Calculated properties

| formula | space group | theory | result |
|---|---|---|---|
| alpha-Zn3(PO4)2 | C2/c | r2SCAN meta-GGA | static k value 6.4 |
| K2SrCr2O8 | R-3m | r2SCAN meta-GGA | shear modulus G 20.2 GPa; Young's modulus 52.8 GPa; Poisson's ratio ν 0.31; calculated density 3.41 g/cm³; bulk modulus (K) 45.6 GPa; universal anisotropy index (5G_V/GR + KV/KR − 6) 0.27 |
| NbBO4(110) grown on BaO(100) | - | r2SCAN+rVV10 | ideal work of separation 0.42 J/m2; shortest nearest-neighbor distance across the interface 2.85 Å; interfacial dipole shift 1.85 eV |
| AgZn3InS5 | P1 | AMSET without the carriers' screening of phonons (r2SCAN's bands fitted to HSE06's, with spin-orbit coupling) | n-type carrier mobility at 900 K computed with AMSET 45 cm²/Vs; n-type PF_max at 900 K calculated with AMSET 4.3 μW/(cm K²); S (AMSET, ne = 10¹⁹ cm⁻³, T = 900 K) -241 uV/K; peak dimensionless figure of merit for electron carriers at 900 K with an assumed phonon thermal conductivity κph 0.31; AMSET electron mobility along the second-best axis at 900 K 45 cm²/Vs; intrinsic electron–polar-phonon scattering rate at 900 K 154.3 per ps |